Calculated properties

formula, space group, theory, result
La2Hf2O5Se2, I4/mmm, r²SCAN shifted to the HSE06 gap, refractive index at long wavelengths 2.27; electronic permittivity 5.16; refractive index at 589 nm 2.37; birefringence at long wavelengths 0.029; birefringence at 589 nm 0.044; Abbe number 18
tetragonal ZnSnSi₄O₁₀, #130, r²SCAN shifted to the HSE06 gap, refractive index at long wavelengths 1.75; electronic permittivity 3.06; refractive index at 589 nm 1.79; birefringence at long wavelengths 0.059; birefringence at 589 nm 0.057; Abbe number 29
orthorhombic Ca₂BeP₂, #36, r²SCAN shifted to the HSE06 gap, refractive index at long wavelengths 2.79; electronic permittivity 7.80; refractive index at 589 nm 3.37; birefringence at long wavelengths 0.080; birefringence at 589 nm 0.228; onset of direct absorption at 1 per μm 1.73 eV
trigonal NaPbMoF₆, #163, r²SCAN+U shifted to the HSE06 gap, refractive index at long wavelengths 1.63; electronic permittivity 2.66; refractive index at 589 nm 1.66; birefringence at long wavelengths 0.006; birefringence at 589 nm 0.006; Abbe number 33